Calculated properties

compound, symmetry, system, functional, remark, result
AlB4N5, R3m, at 15 GPa, GGA-PBEsol, -, "minimum optical phonon frequency ω_min at the Γ point (imaginary modes negative) 168.2 1/cm; average κL at 300 K 261.4 W/(m·K); κL (⊥ c, 300 K) 345.8 W/(m·K); average lattice thermal conductivity of the isotopically pure crystal at 300 K 324.1 W/(m·K)"
Rb2Pu2HfSe6, C2/m, -, r²SCAN+rVV10, -, electron effective mass 12.00 m_0
Ag2CoAl3, P4/mmm, on the lattice of Ir2CoAl3, r²SCAN, without LO-TO splitting, ω_max(Γ) 469 1/cm
Ru, R-3m, -, PET-OMat-S (machine-learned potential), -, minimum optical phonon frequency ω_min at the Γ point (imaginary modes negative) 129.8 1/cm
H2BOF3·H2O, P21/c, -, HSE, -, computed electronic band gap 9.58 eV
Sn3AsTeS, P21/m, -, r²SCAN+rVV10, -, absorption cross section per unit volume of a small sphere in water from 400 to 700 nm 14 μm²/μm³; absorption cross section per unit volume of a small sphere in water from 700 to 1350 nm 5.6 μm²/μm³
ordered Cd0.8Mg0.2Se, R-3m, on the lattice of Ca4MgSe5, HSE, -, computed electronic band gap 0.63 eV
Zr5Fe4Zn, P4/mmm, -, r²SCAN, -, E_form -0.09 eV atom⁻¹
HgAsP, R3m, -, r²SCAN+rVV10, -, in-plane (ab) electron effective mass 0.22 m_0; electron effective mass along [001] 0.26 m_0
cubic AuZn(100) with a cubic Nb3Pt(100) overlayer, -, -, r²SCAN+rVV10, -, interfacial work of separation 3.68 J/m2; shortest nearest-neighbor distance across the interface 2.68 Å; contact potential across the interface -0.65 eV
SrV2(P2O7)2, P-1, -, r²SCAN+U, -, volume 12.3 Å³ per atom
CsSCN, Pnma, free holes, HSE06 + SOC, -, thermopower at 300 K for a doping level of 1e+18 cm⁻³ 776 μV/K; thermopower at 300 K for a doping level of 1e+19 cm⁻³ 578 μV/K; thermopower at 300 K for a doping level of 1e+20 cm⁻³ 379 μV/K; thermopower at 300 K for a doping level of 1e+21 cm⁻³ 180 μV/K
Pb5Zr2Ti3O15, Pmm2, -, a fit to the RPA's screening (on r²SCAN's bands), -, inverse range of the dielectric screening 1.37 Å⁻¹
CrCoNi3, P21/m, -, r²SCAN + SOC, -, Co orbital magnetic moment (spin quantization axis along b) 0.069 μB
rock-salt HoS, -, -, r²SCAN, -, Ho-5d N(EF) per eV per Ho atom 0.68; S-3p N(EF) per eV per S atom 0.077
HfTiFe2, Fm-3m, -, r²SCAN, -, ωp 2.72 eV; rms electron group velocity at EF 5.01 ×10⁵ m/s; figure of merit ρ0λ 35.0 ×10⁻¹⁶ Ω m²
CuBC4N4, P-43m, "+2% biaxial strain in the (110) plane, other dimensions held", HSE06+BSE, -, Eb^exc of the direct-exciton ground state 1.637 eV; EX (lowest bright state) 3.262 eV; refractive index at 589 nm including excitonic effects 1.898
Ti3PdZn4, Pmmn, -, r²SCAN, -, Ti-3d N(EF) per eV per Ti atom 0.94; Pd-4d N(EF) per eV per Pd atom 0.14; Zn-3d N(EF) per eV per Zn atom 0.010
C8H10Br3NO8Pb, P-1, -, r²SCAN+rVV10, -, closest H–O contact distance 0.97 Å; closest N–H contact distance 1.01 Å; closest C–O contact distance 1.25 Å; closest N–C contact distance 1.35 Å; closest C–C contact distance 1.38 Å; closest C–Br contact distance 1.89 Å
cubic FeRh(110)/cubic CuI(110), -, -, r²SCAN+rVV10 with HSE06 band edges, this method failed a lab check: a barrier's change between two metals on one substrate, Schottky barrier height for electrons 1.22 eV; Schottky barrier height for holes 1.34 eV
Cu2HgZrS2Te2, C2, -0.75% uniaxial strain along [001], GGA-PBEsol, doubtful: the gap is so narrow that the bands may be inverted, electron effective mass 0.33 m_0
Rb2Li14Pb3O14, Immm, at 300 K, r²SCAN, -, phonon thermal conductivity along the a axis 2.4 W/(m·K); phonon thermal conductivity along b 2.5 W/(m·K); LTC along the c-axis 2.1 W/(m·K)
MoAs2, P63/mmc, -, GGA-PBEsol, -, minimum optical phonon frequency ω_min at the Γ point (imaginary modes negative) 57.30 1/cm
B0.625Ga0.375N, P63/mmc, substitutionally disordered alloy, HSE, "The cell didn't keep the structure that is given, since its atoms moved up to 1.1 Å from their sites, so its values are those of a distorted form", computed band-gap energy (incl. SOC) 4.16 eV
In4AsP3, P-43m, -, HSE06 + SOC, -, undoped Seebeck coefficient α at 600 K (scattering rate ∝ DOS) -901 μV/K; undoped Seebeck coefficient α at 900 K (scattering rate ∝ DOS) -590 μV/K
Th6PdSb2, P-62m, -, r²SCAN+rVV10, -, free-carrier plasma energy without interband screening 3.22 eV; smallest principal value of unscreened ħω_p 2.33 eV; energy of the lowest-lying plasmon 14.30 eV; plasmonic figure of merit −ε′/ε″ at 633 nm 0.63; absorptance averaged over the solar spectrum in the opaque limit 32 %; VLT (10 nm film) 23 %
SrHfVO5, C2/c, "(100) slab, O termination above O and SrHfVO", r²SCAN+U, -, on-site magnetic moment μ of the outermost V atoms 0.68 μB
Y4Ir7Si6, Im-3m, -, r²SCAN, -, Y-4d N(EF) per eV per Y atom 0.47; Ir-5d N(EF) per eV per Ir atom 0.29; Si-3p N(EF) per eV per Si atom 0.23
La4CS2, Cmmm, -, GGA-PBEsol, -, K0 64 GPa
cubic Sc2O3, Ia-3, Si–Si defect pair (Si(Sc)–Si(Sc)), HSE, some electrons of Si_Sc–Si_Sc(-4) may be the host's own, E(-2/-4) - E_VBM 5.37 eV; E_CBM - E(-2/-4) 0.32 eV
BaCa2LaIn4, R-3m, -, r²SCAN, -, lightness (L*) 84; colour parameter a* -1; b* 0.00; colour coordinate C* (CIELAB) 1
Pd2Pt9Sb, P4/mmm, -, r²SCAN, -, closest Pd–Pt contact distance 2.76 Å; closest Pt–Pt contact distance 2.77 Å; closest Pt–Sb contact distance 2.82 Å